{"compound": "AgInF₄", "space_group": "R3̄m, No. 166", "method": "DD-RSH-CAM with spin-orbit coupling", "calculated bandgap energy [eV]": 5.67}
{"compound": "CuTa2(P2O7)3", "space_group": "P21/c", "method": "HSE06 hybrid DFT", "calculated bandgap energy [eV]": 4.24}
{"compound": "InGa₄As₂Sb₃", "space_group": "R3m, No. 160", "system": "-0.75% uniaxial deformation along [0001]", "method": "r2SCAN meta-GGA", "calculated bandgap energy [eV]": 0.00}
{"compound": "δ-yttrium(III) sulfide", "system": "geometry optimized with r2SCAN", "method": "PBE0", "calculated bandgap energy [eV]": 3.08, "observed": "band gap = 2.58 eV (monoclinic)"}
{"compound": "C5H9ErN2O8", "space_group": "C2221", "method": "HSE06 hybrid DFT", "remark": "4f levels left out", "calculated bandgap energy [eV]": 6.34}
{"compound": "CuH₃IO₆·H₂O", "space_group": "P2₁2₁2₁, No. 19", "method": "HSE06 hybrid DFT", "calculated bandgap energy [eV]": 3.85}
{"compound": "Mg2LaHgP3", "space_group": "P63/mmc", "method": "BEEF-vdW", "calculated bandgap energy [eV]": 0.00}
{"compound": "CH₄N₂Se", "space_group": "P2₁2₁2, No. 18", "method": "PBEsol+D3(BJ)", "calculated bandgap energy [eV]": 2.79}
{"compound": "Hf₅Ga₂C₃", "space_group": "R3̄m, No. 166", "system": "under 4 GPa pressure", "method": "r2SCAN meta-GGA", "calculated bandgap energy [eV]": 0.00}
{"compound": "Y₆SiTe₃Se₂", "space_group": "C2/m, No. 12", "method": "HSE06 hybrid DFT", "calculated bandgap energy [eV]": 0.00}
{"compound": "Pd16B3", "space_group": "C2/c", "method": "r2SCAN meta-GGA", "calculated bandgap energy [eV]": 0.00}
{"compound": "tin selenohypodiphosphate", "space_group": "P2₁/c, No. 14", "system": "using the r2SCAN-rVV10 relaxed structure", "method": "LC-ωPBE", "calculated bandgap energy [eV]": 5.81, "observed": "band gap = 1.73 eV (single crystal)"}
{"compound": "NaMnVSe3", "space_group": "P21/m", "method": "HSE06 hybrid DFT", "calculated bandgap energy [eV]": 0.36}
{"compound": "Sc₃RuAl₃Si₂", "space_group": "P6̄2m, No. 189", "method": "r2SCAN meta-GGA", "calculated bandgap energy [eV]": 0.00}
{"compound": "LiSr₂Pb₂", "space_group": "C2/m, No. 12", "method": "HSE06 hybrid DFT", "calculated bandgap energy [eV]": 0.00}
{"compound": "Rb₂Ag₂USe₄", "space_group": "C2/m, No. 12", "method": "HSE06 hybrid DFT", "calculated bandgap energy [eV]": 1.95}
{"compound": "Ni₅PdPt₆", "space_group": "Cmmm, No. 65", "method": "HSE06 hybrid DFT", "calculated bandgap energy [eV]": 0.00}
{"compound": "Ba₈Sr₈ZrTi₁₅O₄₈", "space_group": "Imm2, No. 44", "method": "r²SCANh", "calculated bandgap energy [eV]": 3.14}
{"compound": "chalcopyrite BeGeAs₂", "method": "G0W0 with spin-orbit coupling", "calculated bandgap energy [eV]": 1.43}
{"compound": "BGa₃P₃Sb", "space_group": "P3m1, No. 156", "method": "HSE06 hybrid DFT", "calculated bandgap energy [eV]": 0.00}
{"compound": "BaPdCuGa", "space_group": "R3m, No. 160", "system": "(0001)-plane biaxial strain: +3%, cell clamped out of plane", "method": "rev-vdW-DF2", "calculated bandgap energy [eV]": 0.00}
{"compound": "Mg₆RhPt₅", "space_group": "Cmmm, No. 65", "system": "-1.5% uniaxial deformation along [010]", "method": "r2SCAN meta-GGA", "calculated bandgap energy [eV]": 0.00}
{"compound": "Ba4Ni3CoS8", "space_group": "Amm2", "method": "HSE06 hybrid DFT", "calculated bandgap energy [eV]": 1.01}
{"compound": "LiFeSiO4", "space_group": "Pc", "method": "HSE06 hybrid DFT", "calculated bandgap energy [eV]": 4.45}
{"compound": "Cs₂PbSb₂", "space_group": "Ibam, No. 72", "method": "r2SCAN meta-GGA", "calculated bandgap energy [eV]": 0.50}
{"compound": "Rb₂Ag₂PuS₄", "space_group": "C2/m, No. 12", "method": "HSE06 hybrid DFT", "calculated bandgap energy [eV]": 1.19}
{"compound": "Ba₂Pt₆SiAs(112̄0) surface", "space_group": "R3̄m, No. 166", "system": "6.7-Å-thick slab", "method": "HSE06 hybrid DFT", "calculated bandgap energy [eV]": 0.00}
{"compound": "K2PbPuCl8", "space_group": "Pmmm", "method": "HSE06 hybrid DFT", "calculated bandgap energy [eV]": 1.33}
{"compound": "Ca7Bi3O2", "space_group": "Cmmm", "method": "r²SCAN+rVV10", "calculated bandgap energy [eV]": 0.00}
{"compound": "HgZnSnTe₄", "space_group": "P4̄2₁m, No. 113", "method": "r²SCAN+rVV10", "calculated bandgap energy [eV]": 0.73}
{"compound": "CaZrSiO₅", "space_group": "C2/c, No. 15", "method": "HSE06 hybrid DFT", "calculated bandgap energy [eV]": 6.27}
{"compound": "CdAgBi", "space_group": "P63mc", "system": "on the lattice of SrAgBi", "method": "DFT (PBEsol)", "calculated bandgap energy [eV]": 0.00}